Q: What does r2SCAN+rVV10 give for ordered CdSe0.5S0.5 (I-42d)?
A: The √⟨u²⟩ per Cartesian component for Cd at 298 K is 0.142 angstrom, the √⟨u²⟩ per Cartesian component for Se at 298 K is 0.126 angstrom and the √⟨u²⟩ per Cartesian component for S at 298 K is 0.124 angstrom.

Q: What does r2SCAN give for CuSc2B4O10 (P21/c)?
A: The √⟨u²⟩ per Cartesian component for Cu at 298 K is 0.066 angstrom, the √⟨u²⟩ per Cartesian component for Sc at 298 K is 0.063 angstrom, the √⟨u²⟩ per Cartesian component for B at 298 K is 0.059 angstrom and the √⟨u²⟩ per Cartesian component for O at 298 K is 0.065 angstrom.

Task: estimate the r2SCAN result for YSc2AlS6 (R3).
Answer: √⟨u²⟩ per Cartesian component for Y at 298 K 0.089 angstrom, √⟨u²⟩ per Cartesian component for Sc at 298 K 0.088 angstrom, √⟨u²⟩ per Cartesian component for Al at 298 K 0.094 angstrom and √⟨u²⟩ per Cartesian component for S at 298 K 0.091 angstrom

Task: estimate the r2SCAN result for lanarkite-type Pb2MoO5.
Answer: √⟨u²⟩ per Cartesian component for Pb at 298 K 0.122 angstrom, √⟨u²⟩ per Cartesian component for Mo at 298 K 0.112 angstrom and √⟨u²⟩ per Cartesian component for O at 298 K 0.160 angstrom

Q: What does r2SCAN give for Mg2PSe (R3m)?
A: The √⟨u²⟩ per Cartesian component for Mg at 298 K is 0.107 angstrom, the √⟨u²⟩ per Cartesian component for P at 298 K is 0.094 angstrom and the √⟨u²⟩ per Cartesian component for Se at 298 K is 0.095 angstrom.

Q: What does r2SCAN give for Cu4SiP8 (I41/a)?
A: The √⟨u²⟩ per Cartesian component for Cu at 298 K is 0.108 angstrom, the √⟨u²⟩ per Cartesian component for Si at 298 K is 0.076 angstrom and the √⟨u²⟩ per Cartesian component for P at 298 K is 0.078 angstrom.

Task: estimate the r2SCAN result for LiNd2OsO6 (P21/c).
Answer: √⟨u²⟩ per Cartesian component for Li at 298 K 0.122 angstrom, √⟨u²⟩ per Cartesian component for Nd at 298 K 0.073 angstrom, √⟨u²⟩ per Cartesian component for Os at 298 K 0.059 angstrom and √⟨u²⟩ per Cartesian component for O at 298 K 0.082 angstrom

Q: What does r2SCAN+U give for Li3Ni2SbO6 (C2/m)?
A: The √⟨u²⟩ per Cartesian component for Li at 298 K is 0.134 angstrom, the √⟨u²⟩ per Cartesian component for Ni at 298 K is 0.065 angstrom, the √⟨u²⟩ per Cartesian component for Sb at 298 K is 0.056 angstrom and the √⟨u²⟩ per Cartesian component for O at 298 K is 0.073 angstrom.

Task: estimate the r2SCAN result for Ba2LaCu5S6 (C2/m).
Answer: √⟨u²⟩ per Cartesian component for Ba at 298 K 0.103 angstrom, √⟨u²⟩ per Cartesian component for La at 298 K 0.084 angstrom, √⟨u²⟩ per Cartesian component for Cu at 298 K 0.125 angstrom and √⟨u²⟩ per Cartesian component for S at 298 K 0.095 angstrom

Task: estimate the r2SCAN+U result for Bi2CoMnO6 (C2/c).
Answer: √⟨u²⟩ per Cartesian component for Bi at 298 K 0.078 angstrom, √⟨u²⟩ per Cartesian component for Co at 298 K 0.071 angstrom, √⟨u²⟩ per Cartesian component for Mn at 298 K 0.059 angstrom and √⟨u²⟩ per Cartesian component for O at 298 K 0.087 angstrom

Q: What does r2SCAN+rVV10 give for Cs2La2PaSe6 (C2/m)?
A: The √⟨u²⟩ per Cartesian component for Cs at 298 K is 0.159 angstrom, the √⟨u²⟩ per Cartesian component for La at 298 K is 0.110 angstrom, the √⟨u²⟩ per Cartesian component for Pa at 298 K is 0.100 angstrom and the √⟨u²⟩ per Cartesian component for Se at 298 K is 0.115 angstrom.

Q: What does r2SCAN give for Cu2(PO4)(OH) (P21/c)?
A: The √⟨u²⟩ per Cartesian component for Cu at 298 K is 0.103 angstrom, the √⟨u²⟩ per Cartesian component for H at 298 K is 0.164 angstrom, the √⟨u²⟩ per Cartesian component for P at 298 K is 0.077 angstrom and the √⟨u²⟩ per Cartesian component for O at 298 K is 0.105 angstrom.

Q: What does r2SCAN+U give for MgMoF6 (R-3)?
A: The √⟨u²⟩ per Cartesian component for Mg at 298 K is 0.105 angstrom, the √⟨u²⟩ per Cartesian component for Mo at 298 K is 0.094 angstrom and the √⟨u²⟩ per Cartesian component for F at 298 K is 0.131 angstrom.

Task: estimate the r2SCAN result for SrB4S7 (Pmn21).
Answer: √⟨u²⟩ per Cartesian component for Sr at 298 K 0.116 angstrom, √⟨u²⟩ per Cartesian component for B at 298 K 0.077 angstrom and √⟨u²⟩ per Cartesian component for S at 298 K 0.077 angstrom

Q: What does r2SCAN give for Sr3Ga3SbSi2O14 (P321)?
A: The √⟨u²⟩ per Cartesian component for Sr at 298 K is 0.086 angstrom, the √⟨u²⟩ per Cartesian component for Ga at 298 K is 0.073 angstrom, the √⟨u²⟩ per Cartesian component for Sb at 298 K is 0.065 angstrom, the √⟨u²⟩ per Cartesian component for Si at 298 K is 0.072 angstrom and the √⟨u²⟩ per Cartesian component for O at 298 K is 0.096 angstrom.

Task: estimate the r2SCAN result for LuAu2 (I4/mmm).
Answer: √⟨u²⟩ per Cartesian component for Lu at 298 K 0.076 angstrom and √⟨u²⟩ per Cartesian component for Au at 298 K 0.091 angstrom